Calculated properties

* triclinic Na2LiP3O9·4H2O in #2: r2SCAN elastic constant (C45) 1.4 GPa, elastic constant (C46) 0.0 GPa, elastic constant (C56) -2.3 GPa
* MnGe(BO3)2 in R-3: r2SCAN+U elastic constant (C11) 387 GPa, elastic constant (C12) 124 GPa, elastic constant (C13) 91.0 GPa, elastic constant (C33) 207 GPa, elastic constant (C44) 56.9 GPa, elastic constant (C14) 16.7 GPa
* monoclinic InAlCrF6 in #5: r2SCAN+U and HSE06 elastic constant (C11) 68.8 GPa, elastic constant (C12) 42.2 GPa, elastic constant (C13) 21.6 GPa, elastic constant (C22) 74.3 GPa, elastic constant (C23) 21.0 GPa, elastic constant (C33) 36.6 GPa
* triclinic Na2Mg(SO3)2·2H2O in #2: r2SCAN+rVV10 elastic constant (C11) 114 GPa, elastic constant (C12) 29.7 GPa, elastic constant (C13) 18.3 GPa, elastic constant (C22) 58.1 GPa, elastic constant (C23) 28.0 GPa, elastic constant (C33) 68.5 GPa
* cubic CaMgNiH4 in #198: r2SCAN elastic constant (C11) 92.9 GPa, elastic constant (C12) 30.0 GPa, elastic constant (C44) 33.4 GPa
* trigonal Fe2Te in #164: r2SCAN+rVV10 elastic constant (C11) 125 GPa, elastic constant (C12) 47.0 GPa, elastic constant (C13) 11.2 GPa, elastic constant (C33) 46.6 GPa, elastic constant (C44) 12.7 GPa, elastic constant (C14) 6.9 GPa
* monoclinic Tl2PbHfSe4 in #15: r2SCAN+rVV10 elastic constant (C11) 73.5 GPa, elastic constant (C12) 22.8 GPa, elastic constant (C13) 32.7 GPa, elastic constant (C22) 82.7 GPa, elastic constant (C23) 34.1 GPa, elastic constant (C33) 63.0 GPa
* orthorhombic platinum ditelluride (PtTe2) in #63: r2SCAN+rVV10 elastic constant (C44) 24.8 GPa, elastic constant (C55) 27.7 GPa, elastic constant (C66) 57.6 GPa
* La2IrSn3 in Cm: r2SCAN elastic constant (C46) -11.3 GPa
* C7H7N5O2S in P-1: r2SCAN+rVV10 elastic constant (C24) -4.0 GPa, elastic constant (C25) 0.2 GPa, elastic constant (C26) -2.8 GPa, elastic constant (C34) 1.4 GPa, elastic constant (C35) 4.0 GPa, elastic constant (C36) 0.0 GPa
* triclinic C28H38Cl2Cu2N2P2PtS2 in #2: r2SCAN+rVV10 elastic constant (C44) 6.8 GPa, elastic constant (C55) 4.2 GPa, elastic constant (C66) 8.5 GPa, elastic constant (C14) 2.5 GPa, elastic constant (C15) 0.6 GPa, elastic constant (C16) 2.7 GPa
* cubic Ta2WRu in #225: r2SCAN elastic constant (C11) 499 GPa, elastic constant (C12) 153 GPa, elastic constant (C44) 107 GPa
* cubic AgBi5S8 in #216: r2SCAN+rVV10 and r2SCAN elastic constant (C11) 68.0 GPa, elastic constant (C12) 53.4 GPa, elastic constant (C44) 8.8 GPa
* tetragonal La5P4O in #79: r2SCAN+rVV10 elastic constant (C11) 150 GPa, elastic constant (C12) 40.8 GPa, elastic constant (C13) 20.2 GPa, elastic constant (C33) 162 GPa, elastic constant (C44) 31.5 GPa, elastic constant (C66) 44.8 GPa
* C12H8CdN8S2 in P-1: r2SCAN+rVV10 elastic constant (C24) -10.3 GPa, elastic constant (C25) -10.9 GPa, elastic constant (C26) 11.3 GPa, elastic constant (C34) -7.7 GPa, elastic constant (C35) -4.9 GPa, elastic constant (C36) 4.6 GPa
* La2PdAg in P21/m: r2SCAN elastic constant (C11) 72.5 GPa, elastic constant (C12) 57.0 GPa, elastic constant (C13) 51.7 GPa, elastic constant (C22) 79.2 GPa, elastic constant (C23) 49.0 GPa, elastic constant (C33) 65.6 GPa
* triclinic TaTeCl9 in #2: r2SCAN+rVV10 elastic constant (C11) 24.2 GPa, elastic constant (C12) 8.5 GPa, elastic constant (C13) 5.6 GPa, elastic constant (C22) 21.4 GPa, elastic constant (C23) 10.5 GPa, elastic constant (C33) 24.2 GPa
* monoclinic C4H6CaN6O8P2 in #14: r2SCAN+rVV10 elastic constant (C11) 52.2 GPa, elastic constant (C12) 7.9 GPa, elastic constant (C13) 8.8 GPa, elastic constant (C22) 27.4 GPa, elastic constant (C23) 23.8 GPa, elastic constant (C33) 50.3 GPa
* tetragonal LaMgAu2Ga in #119: r2SCAN (remark: elastically unstable) elastic constant (C11) 84.6 GPa, elastic constant (C12) 93.9 GPa, elastic constant (C13) 75.7 GPa, elastic constant (C33) 108 GPa, elastic constant (C44) 33.3 GPa, elastic constant (C66) 23.0 GPa
* tetragonal CaAgIn5 in #123: r2SCAN elastic constant (C11) 79.8 GPa, elastic constant (C12) 24.8 GPa, elastic constant (C13) 39.4 GPa, elastic constant (C33) 68.4 GPa, elastic constant (C44) 12.7 GPa, elastic constant (C66) 16.1 GPa
* monoclinic Ta3SBr7 in #8: r2SCAN+rVV10 elastic constant (C44) 8.4 GPa, elastic constant (C55) 9.2 GPa, elastic constant (C66) 41.5 GPa, elastic constant (C15) -2.4 GPa, elastic constant (C25) 2.5 GPa, elastic constant (C35) -0.3 GPa
* monoclinic Hf2ZrPd4P4 in #6: r2SCAN elastic constant (C44) 74.5 GPa, elastic constant (C55) 59.9 GPa, elastic constant (C66) 90.4 GPa, elastic constant (C15) 2.6 GPa, elastic constant (C25) -4.1 GPa, elastic constant (C35) 9.6 GPa
* monoclinic CaAl2Si3O10 in #9: r2SCAN elastic constant (C44) 32.8 GPa, elastic constant (C55) 33.2 GPa, elastic constant (C66) 27.2 GPa, elastic constant (C15) 15.1 GPa, elastic constant (C25) -6.5 GPa, elastic constant (C35) 6.0 GPa
* K3WO(SH)S3 in Pmn21: r2SCAN+rVV10 and r2SCAN elastic constant (C11) 39.7 GPa, elastic constant (C12) 12.6 GPa, elastic constant (C13) 13.4 GPa, elastic constant (C22) 40.2 GPa, elastic constant (C23) 12.5 GPa, elastic constant (C33) 37.5 GPa